| Crystal | Symmetry | Case | Theory | Remark | Result |
|---|---|---|---|---|---|
| zinc-blende ZnS | F-43m | interstitial H | HSE06 hybrid DFT | shallow levels aren't counted | highest stable charge 1 e; lowest stable charge -1 e |
| monoclinic Ga2O3 | - | pair made of a missing Ga atom and a Ge-for-Ga substitution | HSE06 hybrid DFT | the host may rearrange around Ge_Ga–v_Ga(+1); shallow levels aren't counted | highest stable charge 1 e |
| wurtzite GaN | P63mc | vacancy of Ga next to interstitial F | HSE06 hybrid DFT | v_Ga–F_i can rearrange into a lower defect; shallow levels aren't counted | highest stable charge 1 e |
| C | Fd-3m | N on C's site | HSE06 hybrid DFT | shallow levels aren't counted | highest stable charge 1 e; lowest stable charge -1 e |
| baddeleyite-type HfO2 | - | pair made of a Zr-for-Hf substitution and a Zr-for-Hf substitution | HSE06 hybrid DFT | shallow levels aren't counted | highest stable charge 0 e; lowest stable charge -1 e |
| monoclinic ZrO2 | P21/c | Zr vacancy | HSE06 hybrid DFT | the host may rearrange around v_Zr(0); v_Zr can rearrange into a lower defect; shallow levels aren't counted | highest stable charge 0 e |
| 4H-SiC | P6_3mc | pair made of a F interstitial and an As-for-Si substitution | HSE06 hybrid DFT | shallow levels aren't counted | highest stable charge 2 e; lowest stable charge 0 e |
| cubic In2O3 | - | pair made of a H interstitial and a F interstitial | HSE06 hybrid DFT | shallow levels aren't counted | highest stable charge 1 e; lowest stable charge 0 e |
| BN | F-43m | Be on B's site next to C on B's site | HSE06 hybrid DFT | shallow levels aren't counted | highest stable charge 0 e; lowest stable charge -2 e |
| Hf1 O4 Zr1 | Pc | pair made of a Sr-for-Hf substitution and an Al-for-Hf substitution, ordered alloy | HSE06 hybrid DFT | the host may rearrange around Al_Hf–Sr_Hf(0); shallow levels aren't counted | highest stable charge 0 e |
| 2H-WSe2 | P63/mmc | interstitial H next to interstitial H | HSE06 hybrid DFT | shallow levels aren't counted | highest stable charge 2 e; lowest stable charge 0 e |
| CuAu-I ordered InGaAs2 | P-4m2 | pair made of a H interstitial and a Te-for-As substitution, ordered alloy | HSE06 hybrid DFT | shallow levels aren't counted | highest stable charge 2 e |
| Si-I | - | pair made of a Si self-interstitial and a Sb substitutional | HSE06 hybrid DFT | shallow levels aren't counted | highest stable charge 3 e |
| theta-Al2O3 | C2/m | pair made of a H interstitial and a missing Al atom | HSE06 hybrid DFT | shallow levels aren't counted | highest stable charge 1 e |
| 3C-GaP | - | pair made of a N-for-P substitution and a N-for-P substitution | HSE06 hybrid DFT | shallow levels aren't counted | highest stable charge 0 e; lowest stable charge -1 e |
| A-type La2O3 | - | pair made of a Zr-for-La substitution and an Y-for-La substitution | HSE06 hybrid DFT | shallow levels aren't counted | highest stable charge 1 e; lowest stable charge -1 e |
| alpha-quartz SiO2 | - | pair made of a Mg-for-Si substitution and an Al-for-Si substitution | HSE06 hybrid DFT | the host may rearrange around Al_Si–Mg_Si(+2); shallow levels aren't counted | highest stable charge 2 e |